Calculated properties

* pyrite PtN2, substitutional Sb on the Pt site, substituted fraction x = 1/16: r2SCAN+rVV10+SOC substitution energy 2.5 eV
* PtCo3Fe (P21/m), under an applied pressure of 12 GPa: r2SCAN meta-GGA net magnetic moment 1.7 μB/atom
* Pnma TiSi(001) on C2/c Lu2SiO5(20-1): r2SCAN+rVV10 shortest distance across 1.85 Å, interface dipole 0.889 eV
* In4HgP4S (R3m), substitutional Mg on the In site, Wyckoff position 3a (0, 0, 0.6): r2SCAN+rVV10 with HSE06 band edges transition level above valence band (0/-1) 0.04 eV, transition level below conduction band (0/-1) 1.13 eV
* hexagonal lanthanum(0001)/wurtzite-derived Mg2PN3(100): r2SCAN+rVV10 (remark: this method failed a lab check: work of separation) work of separation 1.59 J/m²
* WNb3S6 (P6322): r2SCAN meta-GGA net magnetic moment 0.0 μB/atom
* Sc9C2Bi3 (P-3m1): r2SCAN meta-GGA mean Bader charge (Sc) 1.23 e, mean Bader charge (C) -2.42 e, mean Bader charge (Bi) -2.07 e
* ZnY6Te5 (C2/m): r2SCAN+rVV10 reflectance (450 nm) 23 %, reflectance (550 nm) 28 %, reflectance (633 nm) 32 %, reflectance (650 nm) 33 %
* CeCaNaF6 (P3): r2SCAN+U nearest neighbours (Na–F) 2.31 Å, nearest neighbours (Ca–F) 2.36 Å, nearest neighbours (Ce–F) 2.39 Å
* Rh3Ru3V2 (Pmmm): r2SCAN meta-GGA formation energy -0.3 eV/atom
* Ni2In-type CoMnGe, +2.4% (10-10) biaxial strain, out-of-plane dimension fixed: HSE06 hybrid DFT (remark: without LO-TO splitting) highest zone-center phonon frequency 241 cm-1
* Sn2AuSb (C2/m): optB86b-vdW density of states within about 0.4 eV of the Fermi level 0.456 states/eV per atom
* InCuF5 (C2/c): r2SCAN+U energy above hull 30 meV/atom, density 4.86 g/cm³
* CuGeON (Pmc21): r2SCAN meta-GGA elastic constant (C11) 247 GPa, elastic constant (C12) 56.8 GPa, elastic constant (C13) 18.2 GPa, elastic constant (C22) 154 GPa, elastic constant (C23) 58.6 GPa, elastic constant (C33) 95.8 GPa
* C2HgN2 (I-42d), under an applied pressure of 0.5 GPa: PET-OMAD-S+D3(BJ) (machine-learned potential) lowest optical phonon at the zone centre (negative if imaginary) 35.46 cm⁻¹
* Fe5VTi4 (P4/mmm): r2SCAN meta-GGA site moments (V) -1.53 μB